{"formula": "La2CuLiSi2", "sg": "Amm2", "xc": "SevenNet-l3i5 (machine-learned potential)", "conventional cell volume [Å³]": 262.8, "number of formula units Z": 2}
{"formula": "Sr₂MgHg₃", "sg": "Cm, No. 8", "xc": "r²SCAN", "conventional cell volume [Å³]": 342.9, "number of formula units Z": 2}
{"formula": "Ta₅W₃", "sg": "R32, No. 155", "xc": "GGA-PBEsol", "conventional cell volume (hexagonal axes) [Å³]": 413.8, "number of formula units Z": 3}
{"formula": "HfIn", "sg": "P4/mmm, No. 123", "xc": "r²SCAN+rVV10", "conventional cell volume (2 atoms) [Å³]": 42.14}
{"formula": "monoclinic CuF2", "sg": "P21/c", "xc": "r²SCAN", "conventional cell volume (Z = 2) [Å³]": 68.88}
{"formula": "Ta8In", "sg": "I4/mmm", "xc": "r²SCAN", "conventional cell volume (18 atoms) [Å³]": 331.6, "volume per atom [Å³]": 18.42}
{"formula": "PuHfO₃", "sg": "Pnma, No. 62", "xc": "r²SCAN", "conventional cell volume [Å³]": 269.4, "number of formula units Z": 4}
{"formula": "YOF", "sg": "P4/nmm, No. 129", "xc": "HSE", "conventional cell volume [Å³]": 69.63, "number of atoms in the cell": 6}
{"formula": "K₂AgAuO₂", "sg": "C2/m, No. 12", "xc": "GGA-PBEsol", "conventional cell volume (12 atoms) [Å³]": 308.6}
{"formula": "MgCo₃B₂", "sg": "P6/mmm, No. 191", "xc": "r²SCAN", "conventional cell volume [Å³]": 59.46, "number of formula units Z": 1}
{"formula": "Y₆C₂AsSe₃", "sg": "C2/m, No. 12", "xc": "r²SCAN", "conventional cell volume (Z = 2) [Å³]": 519.4}
{"formula": "PbBrI", "sg": "P3m1", "xc": "rev-vdW-DF2", "conventional cell volume [Å³]": 116.2, "number of atoms in the cell": 3}
{"formula": "CoGa₂I₈", "sg": "C2/m, No. 12", "xc": "r²SCAN+U+rVV10", "conventional cell volume [Å³]": 835.8, "number of formula units Z": 2, "volume per atom [Å³]": 37.99}
{"formula": "La₃YO₈", "sg": "Cm, No. 8", "xc": "GGA-PBEsol", "conventional cell volume (24 atoms) [Å³]": 347.3}
{"formula": "Ti₃W₂O₁₁Cl₂", "sg": "P-1, No. 2", "xc": "r²SCAN+rVV10", "conventional cell volume (Z = 4) [Å³]": 1030, "volume per atom [Å³]": 14.31}
{"formula": "β-Si3N4", "sg": "P63/m", "xc": "HSE", "conventional cell volume [Å³]": 144.9, "number of atoms in the cell": 14, "volume per atom [Å³]": 10.35}
{"formula": "Ag₅CuGaSn", "sg": "Pmm2, No. 25", "xc": "GGA-PBE", "conventional cell volume (Z = 1) [Å³]": 141.7}
{"formula": "Fe₈Co₇Ni", "sg": "P4/mmm, No. 123", "xc": "EAM (force field)", "conventional cell volume [Å³]": 182.3, "number of formula units Z": 1, "volume per atom [Å³]": 11.39}
{"formula": "AlBP₂", "sg": "P3m1, No. 156", "xc": "GGA-PBEsol", "conventional cell volume (Z = 3) [Å³]": 189.2, "volume per atom [Å³]": 15.77}
{"formula": "Cd₅SSe₄", "sg": "I-4, No. 82", "xc": "PET-OMAD-S (machine-learned potential)", "conventional cell volume [Å³]": 548.4, "number of formula units Z": 2}
{"formula": "ordered BeTe₀.₇₅Se₀.₂₅", "sg": "P-4m2, No. 115", "xc": "r²SCAN", "conventional cell volume (8 atoms) [Å³]": 169.8}
{"formula": "ordered In₀.₅Al₀.₅P", "sg": "Pmc2₁, No. 26", "xc": "r²SCAN+rVV10", "conventional cell volume [Å³]": 182.3, "number of atoms in the cell": 8, "volume per atom [Å³]": 22.79}
{"formula": "TaAl5", "sg": "Amm2", "xc": "SCAN", "conventional cell volume (12 atoms) [Å³]": 192.3, "volume per atom [Å³]": 16.02}
{"formula": "ordered CuIn₀.₅Al₀.₅Se₂", "sg": "I-4, No. 82", "xc": "PET-OMAD-S (machine-learned potential)", "conventional cell volume (16 atoms) [Å³]": 362.5, "volume per atom [Å³]": 22.66}
{"formula": "ordered Hf₀.₅Ti₀.₅Te₂", "sg": "P2/m, No. 10", "xc": "optB88-vdW", "conventional cell volume (6 atoms) [Å³]": 180.5, "volume per atom [Å³]": 30.08}
{"formula": "La₃YS₆", "sg": "R-3, No. 148", "xc": "r²SCAN+rVV10", "conventional cell volume (hexagonal axes, 60 atoms) [Å³]": 1726}
{"formula": "ZnSiAs₂", "sg": "R3m, No. 160", "xc": "GGA-PBEsol", "conventional cell volume (hexagonal axes) [Å³]": 258.7, "number of atoms in the cell": 12}
{"formula": "ordered Sc₀.₅Ga₀.₅N", "sg": "P4mm, No. 99", "xc": "GGA-PBEsol", "conventional cell volume [Å³]": 124.6, "number of atoms in the cell": 12}
{"formula": "Na2SrO2", "sg": "P-3m1", "xc": "r²SCAN", "conventional cell volume [Å³]": 75.13, "number of atoms in the cell": 5}
{"formula": "Sr₂SnPbSi", "sg": "Pm, No. 6", "xc": "r²SCAN+SOC", "conventional cell volume (5 atoms) [Å³]": 155.7}
{"formula": "Rb₂Zn(H₂P₂O₇)₂·2H₂O", "sg": "P-1, No. 2", "xc": "r²SCAN", "conventional cell volume [Å³]": 369.5, "number of formula units Z": 1, "volume per atom [Å³]": 11.92}
{"formula": "CaLaPdCu", "sg": "Amm2, No. 38", "xc": "MACE-MPA-0 (machine-learned potential)", "conventional cell volume (8 atoms) [Å³]": 199.4}